TaMo4Se10 [P1, triclinic] by r2SCAN+rVV10 → layer spacing in the crystal 6.40 Å, shortest contact between layers 3.63 Å
C14H12F2MgO6 [P21/c] by r2SCAN+rVV10 → layer spacing in the crystal 14.51 Å, shortest contact between layers 2.40 Å